Calculated properties

1. BaZnOTe (P63mc), at 300 K: r2SCAN+rVV10 single-grain lattice thermal conductivity κ_l (a axis, 100 nm grain) 3.8 W/m-K, lattice thermal conductivity along the b axis within a single 100 nm grain 3.8 W/m-K, κ_L along c in a single 100 nm grain 1.9 W/m-K